DFT-r2SCAN gives Sc2HfN3 (P-3m1) a daylight through a 10 nm film of 95 %, a width of hyperbolic range of 0.00 eV and a mean interband ε2 from 800 to 2500 nm of 5.3.
r2SCAN+rVV10 with HSE06 band edges gives I-43d Bi4Ge3O12(100) on Cm AlGa3N4(010) [wurtzite (11-20)] a valence offset (film less substrate) of -0.82 eV.
DFT-HSE06 gives the Te self-interstitial in Mg2HgTe3 (Cc) a transition level above valence band (+2/0) of 0.38 eV and a transition level below conduction band (+2/0) of 1.70 eV.
optB88-vdW gives δ-Pd2Al3 (P-3m1) a density of states within about 0.2 eV of the Fermi level of 0.241 states/eV per atom.